Simulation summary

formula & symmetry & method & conventional cell volume [Å³] & number of atoms in the cell \\
\hline
La$_{2}$PtCuAs$_{2}$O$_{2}$ & P$\bar{4}$m2, #115 & r²SCAN & 147.0 & 8 \\